Computed values

Compound, Symmetry, Method, Remark, "κ_L,max/κ_L,min at 300 K from the r²SCAN+U phonon BTE", "Lattice thermal conductivity along the least conductive direction at 300 K (BTE, r2SCAN+U) [W/(m K)]", Average lattice thermal conductivity at 300 K (r2SCAN+U) [W/(m K)]
Cu2MgO3, "Pmmn, #59", Boltzmann equation in r²SCAN+U, without scattering by spins, 1.68, 14.23, 18.65